Computed values

Crystal	Space group	Method	Remark	Energy of mixing from NbS2 and WS2 in the P-3m1 structure [meV/atom]
NbWS4	P2/m	DFT (LDA)	doubtful: it includes the strain energy of another functional's geometry	-7.300